Simulation summary

AuCd-type PtNb by HSEsol → cell volume V (Z = 2) 62.73 Å³
Al5P2As2Sb in Imm2 by DFT-LDA → cell volume V 452.9 Å³, number of atoms in the cell 20
tetragonal Al2CoIr2VTi2 in I-4, No. 82 by PET-OMat-S (machine-learned potential) → cell volume V (32 atoms) 450.7 Å³
monoclinic RuAsTe in P21/c, No. 14 by r²SCAN → cell volume V 238.9 Å³, number of formula units Z 4